Computed values

Q: What does r2SCAN+SOC give for CuIrSiS4 (Imma, #74) (remark: The undoped crystal's own electrons and holes change the coefficient by 10 μV/K or more up to 10¹⁸ per cm³ at 900 K, and the second set's often at heavier doping and lower temperature too. Those values hang on the gap, and on giving electrons and holes the same relaxation time. r2SCAN usually makes a gap too narrow. HSE06 gives these bands a gap of 2.05 eV)?
A: The undoped Seebeck coefficient (a, 900 K) is -588 μV/K, the undoped Seebeck coefficient (b, 900 K) is -215 μV/K and the undoped Seebeck coefficient (c, 900 K) is -629 μV/K.

Task: estimate the HSE06+SOC result for Ge3As2Te6 (R3m, #160).
Answer: undoped Seebeck coefficient (a, 600 K) 37 μV/K

Task: estimate the HSE06+SOC result for RhSbAs (P2_1/c, #14).
Answer: undoped Seebeck coefficient (300 K) 173 μV/K, undoped Seebeck coefficient (600 K) 123 μV/K and undoped Seebeck coefficient (900 K) 93 μV/K

Task: estimate the HSE06+SOC result for FeB-type hafnium monosilicide.
Answer: undoped Seebeck coefficient (a, 300 K) -23 μV/K, undoped Seebeck coefficient (a, 600 K) -30 μV/K, undoped Seebeck coefficient (a, 900 K) -29 μV/K, undoped Seebeck coefficient (b, 300 K) -17 μV/K, undoped Seebeck coefficient (b, 600 K) -23 μV/K and undoped Seebeck coefficient (b, 900 K) -23 μV/K

Task: estimate the r2SCAN+SOC result for Cu2HgSnTe2Se2 (C2) (remark: The undoped crystal's own electrons and holes change the coefficient by 10 μV/K or more up to 10¹⁹ per cm³ at 300 K, up to 10²⁰ at 600 K and up to 10²⁰ at 900 K, and the second set's often at heavier doping and lower temperature too. Those values, of which some even have their sign reversed, hang on the overlap, and on giving electrons and holes the same relaxation time. r2SCAN can close a real gap. HSE06 gives these bands a gap of 0.27 eV).
Answer: undoped Seebeck coefficient (third, 300 K) -40 μV/K, undoped Seebeck coefficient (third, 600 K) -41 μV/K and undoped Seebeck coefficient (third, 900 K) -36 μV/K

Task: estimate the HSE06+SOC result for Ba3CrN3 (P6_3/m, #176).
Answer: undoped Seebeck coefficient (300 K) -13 μV/K, undoped Seebeck coefficient (600 K) -16 μV/K and undoped Seebeck coefficient (900 K) -21 μV/K

Q: What does HSE06+SOC give for GeAs2 (germanium diarsenide) (Pbam, #55)?
A: The undoped Seebeck coefficient (600 K) is -537 μV/K and the undoped Seebeck coefficient (900 K) is -360 μV/K.

Q: What does r2SCAN+SOC give for PdSiSe3 (C2/m, #12) (remark: The undoped crystal's own electrons and holes change the coefficient by 10 μV/K or more up to 10¹⁸ per cm³ at 900 K, and the second set's often at heavier doping and lower temperature too. Those values hang on the gap, and on giving electrons and holes the same relaxation time. r2SCAN usually makes a gap too narrow)?
A: The undoped Seebeck coefficient (best conducting, 600 K) is -836 μV/K, the undoped Seebeck coefficient (best conducting, 900 K) is -578 μV/K, the undoped Seebeck coefficient (second, 600 K) is -662 μV/K and the undoped Seebeck coefficient (second, 900 K) is -478 μV/K.